First-principles data

CuSbN2 (I-42d); PET-OMAD-S (machine-learned potential); unit cell volume: 210.2 Å³; number of formula units Z: 4
Re3Pt12Cu (P4/mmm); HSE06; volume of the unit cell (16 atoms): 236.4 Å³; volume per atom: 14.77 Å³